Calculated properties

DFT-r2SCAN run on Sr2Pt2Sn (space group Immm) finished: real dielectric function ε_1(633 nm) = -1.7, imaginary dielectric function ε_2(633 nm) = 11
r2SCAN+rVV10 run on La2LuSe3 (space group P-3m1) finished: real dielectric function ε_1(633 nm) = -2.7, imaginary dielectric function ε_2(633 nm) = 3.0
DFT-r2SCAN run on Y4SnN3 (space group P63/mmc) finished: real dielectric function ε_1(633 nm) = -1.7, imaginary dielectric function ε_2(633 nm) = 6.8
r2SCAN+rVV10 run on GeP (space group P-3m1) finished: real dielectric function ε_1(633 nm) = 12, imaginary dielectric function ε_2(633 nm) = 28
r2SCAN+rVV10 run on Hg2(H2S)(SH) (space group P1) finished: real dielectric function ε_1(633 nm) = 5.6, imaginary dielectric function ε_2(633 nm) = 1.2
DFT-r2SCAN run on BaCaRh4 (space group F-43m) finished: real dielectric function ε_1(633 nm) = -14, imaginary dielectric function ε_2(633 nm) = 19
DFT-r2SCAN run on ScPS (space group Pnma) finished: real dielectric function ε_1(633 nm) = 15, imaginary dielectric function ε_2(633 nm) = 8.0
DFT-r2SCAN run on Ti3GaC2 (space group P63/mmc) finished: real dielectric function ε_1(633 nm) = 6.9, imaginary dielectric function ε_2(633 nm) = 20
DFT-r2SCAN run on Ta3Mn2Ru (space group P4/mmm) finished: real dielectric function ε_1(633 nm) = 19, imaginary dielectric function ε_2(633 nm) = 29
DFT-r2SCAN run on Ca2Pd4GaAl3 (space group P-4m2) finished: real dielectric function ε_1(633 nm) = -12, imaginary dielectric function ε_2(633 nm) = 9.8
r2SCAN+rVV10 run on KNpS3 (space group Pm-3m) finished: real dielectric function ε_1(633 nm) = 4.4, imaginary dielectric function ε_2(633 nm) = 5.2
DFT-r2SCAN run on IrPdAl2 (space group P4/mmm) finished: real dielectric function ε_1(633 nm) = -1.1, imaginary dielectric function ε_2(633 nm) = 13